BEEF-vdW predicts that Ba4PC in P2/m has a cell volume V of 275.0 Å³ and a number of atoms in the cell of 6.